First-principles data

PBEsol+DMFT gives hexagonal Hf6MnAs2 (space group P-62m) an electronic specific heat coefficient C_el/T of 32.031 mJ/(mol K²).